Calculated properties

MgSc2O4 (Fd-3m) by DFT (r2SCAN) => percentage of the positive CTE contribution offset by negative-Grüneisen modes at room temperature (r2SCAN) 2 %, orientationally averaged coefficient of linear thermal expansion α_L at room temperature from fully quasiharmonic r²SCAN calculations 6.9 10⁻⁶/K
Lu4Zr3O12 (P-1) by DFT (r2SCAN) => percentage of the positive CTE contribution offset by negative-Grüneisen modes at room temperature (r2SCAN) 7 %, orientationally averaged coefficient of linear thermal expansion α_L at room temperature from fully quasiharmonic r²SCAN calculations 6.3 10⁻⁶/K
trigonal Zn4MgS5 (P3m1, #156) by DFT (r2SCAN) => percentage of the positive CTE contribution offset by negative-Grüneisen modes at room temperature (r2SCAN) 25 %, thermoelastic relaxation strength at room temperature (r2SCAN) 3.65 parts per thousand
β-V2Mg2O7 by DFT (r2SCAN) => percentage of the positive CTE contribution offset by negative-Grüneisen modes at room temperature (r2SCAN) 2 %, largest principal thermal expansion coefficient at room temperature calculated with r2SCAN 30.7 10⁻⁶/K, r²SCAN coefficient of thermal expansion along the direction of lowest expansion at room temperature -3.0 10⁻⁶/K, lowest axial thermal expansion coefficient α_min at room temperature from r²SCAN -3.0 10⁻⁶/K